{"compound": "Tb5O4I3Cl4", "space_group": "#143", "method": "r²SCAN+rVV10, harmonic, at constant volume", "Cv (r2SCAN, harmonic, T = 298 K) [J/(mol K)]": 355}
{"compound": "TiZnAl2", "space_group": "#123", "method": "r²SCAN, harmonic, at constant volume", "Cv (r2SCAN, harmonic, T = 298 K) [J/(mol K)]": 88.8}
{"compound": "Zr3Pb", "space_group": "#139", "method": "r²SCAN, harmonic, at constant volume", "Cv (r2SCAN, harmonic, T = 298 K) [J/(mol K)]": 96.4}
{"compound": "Hf2TcIr", "space_group": "#225", "method": "r²SCAN, harmonic, at constant volume", "Cv (r2SCAN, harmonic, T = 298 K) [J/(mol K)]": 95.2}
{"compound": "LaNiPt4", "space_group": "#187", "method": "r²SCAN, harmonic, at constant volume", "Cv (r2SCAN, harmonic, T = 298 K) [J/(mol K)]": 144.6}
{"compound": "NaAuTe", "space_group": "Pnma", "system": "element: Na", "method": "r²SCAN+rVV10, harmonic, at constant volume", "Cv (r2SCAN, harmonic, T = 298 K) [J/(mol K)]": 73.2}
{"compound": "Ca2AlSbO6", "space_group": "#14", "system": "element: Sb", "method": "r²SCAN, harmonic, at constant volume", "Cv (r2SCAN, harmonic, T = 298 K) [J/(mol K)]": 187}
{"compound": "WNiB2", "space_group": "Pnma", "system": "element: Ni", "method": "r²SCAN, harmonic, at constant volume", "Cv (r2SCAN, harmonic, T = 298 K) [J/(mol K)]": 72.0}
{"compound": "ThB2C2", "space_group": "#127", "method": "r²SCAN, harmonic, at constant volume", "Cv (r2SCAN, harmonic, T = 298 K) [J/(mol K)]": 74.0}
{"compound": "Tl3NbSe4", "space_group": "#217", "system": "element: Tl", "method": "r²SCAN, harmonic, at constant volume", "Cv (r2SCAN, harmonic, T = 298 K) [J/(mol K)]": 192.8}
{"compound": "LuSc2O3Cl3", "space_group": "Pmmn", "method": "r²SCAN+rVV10, harmonic, at constant volume", "Cv (r2SCAN, harmonic, T = 298 K) [J/(mol K)]": 187.2}
{"compound": "LiSr2Mg2N3", "space_group": "#156", "method": "r²SCAN+rVV10, harmonic, at constant volume", "Cv (r2SCAN, harmonic, T = 298 K) [J/(mol K)]": 162.4}